We ran r2SCAN+rVV10 with HSE06 band edges on a PtSe2/ZrSe3 heterobilayer (remark: this method failed a lab check: barrier for holes) and found that its valence band step from the top layer to the bottom layer is 0.031 eV.